Conduction-band electrons in defect chalcopyrite HgGa2S4 was studied in r2SCAN with spin–orbit coupling, where its Seebeck coefficient at 300 K (doping 1e+18 per cm³) equals -300 μV/K, its Seebeck coefficient at 300 K (doping 1e+19 per cm³) equals -126 μV/K and its Seebeck coefficient at 300 K (doping 1e+20 per cm³) equals -34 μV/K. Within DFT-r2SCAN, tetragonal Ti2NiIr2AgAl2 (P-4m2, no. 115) is found to have a magnetic moment of 0.00 μB/atom.